Simulation summary

Crystal, Symmetry, System, Functional, Remark, Result
Ag2Cu7O8, "Pmmm, no. 47", -, DFT (r2SCAN), -, mass per unit volume 6.74 g/cc; energy relative to competing phases 50 meV atom⁻¹; cohesive energy (E_coh) 3.89 eV/atom
Ti4Pt3NiGe4, "R3m, no. 160", -, DFT (LDA), doubtful: it includes the strain energy of another functional's geometry, enthalpy of formation -0.8 eV/atom
AuLi, "P63/mmc, no. 194", -, DFT-PBEsol, -, minimum optical phonon frequency ω_min at the Γ point (imaginary modes negative) 81.02 cm⁻¹
NaFe4Nb3O12, P1, -, r²SCAN+U, -, maximum local moment m_max 3.36 Bohr magnetons; saturation magnetization 0.00 T; energy of the lowest non-ferromagnetic order relative to the ferromagnetic state -50.7 meV per magnetic atom
2H-TaSe2, P63/mmc, -, DFT (r2SCAN), the magnetic order is undecided, maximum local moment m_max 0.41 Bohr magnetons; absolute DOS spin polarization at EF 38 %
cubic ZrN, -, -0.75% (001) biaxial strain, DFT-PBE, -, in-plane ρ0 × λ (⊥ c) 6.642 10⁻¹⁶ Ω m²; ρ0 × λ (∥ c) 6.730 10⁻¹⁶ Ω m²; ΔE vs. the undeformed cell 2.780 meV atom⁻¹; direction-averaged in-plane stress σip (positive for tension) -4.656 GPa
ordered SnS1.75Se0.25, "Cm, no. 8", "2D sheet, layer count 1", SevenNet-l3i5+D3(BJ) (machine-learned potential), -, cleavage energy 0.3 J/m²
ordered InGa0.5Al0.5O3, "Cm, no. 8", -, SevenNet-0 (machine-learned potential), -, average volume per atom 12 A^3/atom
AuCuAl2, "P2/m, no. 10", -, DFT (LDA), -, minimum optical phonon frequency ω_min at the Γ point (imaginary modes negative) 102.4 cm⁻¹
TaTi2VSi4, "Pmmm, no. 47", -2.4% (001) biaxial strain, DFT-PBEsol, -, calculated Eg 0.0 eV
Rb2HgSnS4, I-42m, -, DFT (r2SCAN), -, mass per unit volume 4.58 g/cc; cohesive energy (E_coh) 3.01 eV/atom
Ag2GeO3, Pmmn, -, DFT-PBEsol, -, a 3.045 Å; b-axis lattice constant 10.96 Å; length of lattice vector c 4.852 Å; mass per unit volume 6.897 g/cc; mean nearest-neighbor separation 1.911 Å; minimum atomic pair distance r_min 1.726 Å